Q: What does r²SCAN+rVV10 give for La6Ge2AsS3 [C2/m]?
A: The band centre from the Fermi level (filled shells, S 3p) is -4.11 eV.

Task: estimate the r2SCAN meta-GGA result for BiAlGa [P-1].
Answer: band centre from the Fermi level (filled shells, Bi 6s) -10.76 eV, electrons per atom (filled shells, Bi 6p) 3.0 and band centre from the Fermi level (filled shells, Bi 6p) -2.80 eV

Q: What does r²SCAN+rVV10 give for La6As3TeS2 [C2/m]?
A: The band centre from the Fermi level (filled shells, As 4p) is -2.57 eV, the electrons per atom (filled shells, Te 5s) is 1.5, the band centre from the Fermi level (filled shells, Te 5s) is -12.08 eV, the electrons per atom (filled shells, Te 5p) is 4.3, the band centre from the Fermi level (filled shells, Te 5p) is -3.84 eV and the electrons per atom (filled shells, S 3p) is 4.6.

Q: What does r²SCAN+rVV10 give for SnAgSrTe3 [P2_1/m]?
A: The band centre from the Fermi level (filled shells, Te 5s) is -10.97 eV, the electrons per atom (filled shells, Te 5p) is 4.7 and the band centre from the Fermi level (filled shells, Te 5p) is -2.29 eV.

Q: What does r2SCAN meta-GGA give for Cu3U3Sb4 [I-43d]?
A: The band centre from the Fermi level (filled shells, Sb 5s) is -9.95 eV, the electrons per atom (filled shells, Sb 5p) is 3.6 and the band centre from the Fermi level (filled shells, Sb 5p) is -3.27 eV.

Task: estimate the r2SCAN meta-GGA result for Ru4EuP12 [Im-3].
Answer: band centre from the Fermi level (filled shells, P 3p) -3.68 eV

Q: What does r²SCAN+rVV10 give for Cu2HgSnTeSe3 [Cm]?
A: The band centre from the Fermi level (filled shells, Se 4p) is -3.72 eV.

Task: estimate the r²SCAN+rVV10 result for Sn2CuMgAs4 [I-4].
Answer: band centre from the Fermi level (filled shells, As 4s) -10.56 eV, electrons per atom (filled shells, As 4p) 3.9 and band centre from the Fermi level (filled shells, As 4p) -2.47 eV

Q: What does r2SCAN meta-GGA give for NpCo2Rb2S4 [C2/m]?
A: The band centre from the Fermi level (filled shells, Np 5f) is -0.74 eV, the electrons per atom (filled shells, S 3p) is 4.9 and the band centre from the Fermi level (filled shells, S 3p) is -3.76 eV.

Q: What does r2SCAN meta-GGA give for Th3P4-type U3As4?
A: The band centre from the Fermi level (filled shells, As 4p) is -2.54 eV.

Q: What does r²SCAN+rVV10 give for La5Sb4S [Immm]?
A: The band centre from the Fermi level (filled shells, Sb 5p) is -2.18 eV, the electrons per atom (filled shells, S 3p) is 4.7 and the band centre from the Fermi level (filled shells, S 3p) is -4.15 eV.

Task: estimate the r2SCAN meta-GGA result for InCu2S3 [Fdd2].
Answer: band centre from the Fermi level (filled shells, S 3p) -3.64 eV